Computed values

| Compound | Space group | Theory | Result |
|---|---|---|---|
| SrV3NSe4 | Amm2 | r²SCAN | conventional cell volume (Z = 2) 385.2 Å³ |
| Sr3VCrO6 | C2/c | PBE+U | conventional cell volume (44 atoms) 599.3 Å³ |